* film of PtSb on N-terminated diamond (110): DFT-r2SCAN interfacial energy 6.32 J/m^2
* Pm3̄m YAg (110) on top of Pm3̄m TmAu (110), coincidence cell 2: r2SCAN+rVV10 W_sep 2.25 J/m^2, shortest nearest-neighbour distance across the interface 2.94 Å, contact potential -0.148 eV